Compound, Symmetry, Case, experiment, Theory, Result
Al5 As4 In2 P3, "R3m, rhombohedral", -, -, HSE06 hybrid DFT, calculated Eg (direct) 1.797 eV
Ca2SSe, R-3m, -1.5% biaxial strain in the (0001) plane, -, HSE06 hybrid DFT, calculated Eg (direct) 3.893 eV
Mg6 O8 Ti1, "Fm-3m, cubic", -, -, LDA+U, calculated Eg (direct) 4.264 eV
SrCa4O5, C2/m, "(010) surface, 5.1 Å film", -, r2SCAN+D3(BJ)-ATM, calculated Eg (direct) 1.831 eV
MgTe, P42/mnm, at 1 GPa, "MgTe (zincblende, F-43m) at ambient pressure: band gap = 3.4 eV (direct, low temperature)", sX-LDA, calculated Eg (direct) 2.757 eV
Cu1 Mg1 Na1 Se4 Sn1, "I-4, tetragonal", -, -, vdW-DF-C09, calculated Eg (direct) 0.384 eV
Mg6SO3Se2, P1, +1% biaxial strain in the (100) plane, -, r2SCAN meta-GGA, calculated Eg (direct) 2.333 eV
Pt1 S6 Sn1 Zr1, "P3m1, trigonal", -, -, HSE06 hybrid DFT, calculated Eg (direct) 2.065 eV
HfTi2S6, C2/m, -, -, GLLB-SC, calculated Eg (direct) 0.899 eV
ordered AlP0.2As0.4Sb0.4, "Imm2, orthorhombic", -, -, r2SCANh, calculated Eg (direct) 1.779 eV
chalcopyrite AgGaS2, I-42d, -0.8% biaxial strain in the (110) plane, "unstrained AgGaS2 (chalcopyrite, I-42d): band gap = 2.69 eV (300 K, direct)", HSE06 hybrid DFT, calculated Eg (direct) 2.303 eV; hole conductivity effective mass (directional harmonic mean) 0.569 m_0; ΔE vs. the undeformed cell 1.005 meV per atom; mean in-plane normal stress in the tension-positive convention -0.862 GPa
Au2 Cd1 I4, "I-42m, tetragonal", -, -, HSE06 hybrid DFT, calculated Eg (direct) 1.904 eV